First-principles data

Formula	Space group	Case	Theory	Result
BiSbS3	C2/m	-	EV93	hole mass (harmonic mean over directions) 3.814 m_e
Nb₂SnCaBa₄O₁₂	R3̄m	-	r²SCAN	net moment 0.00 μB per atom
Ti₃AlMg₂S₈	R3̄m	-	r²SCAN	bulk modulus 81 GPa
CuGaTeSe	I212121	electrons	HSE06 + spin-orbit coupling	Seebeck coefficient at 300 K (doping 1e+18 per cm³) -223 μV/K; Seebeck coefficient at 300 K (doping 1e+19 per cm³) -78 μV/K; Seebeck coefficient at 300 K (doping 1e+20 per cm³) -50 μV/K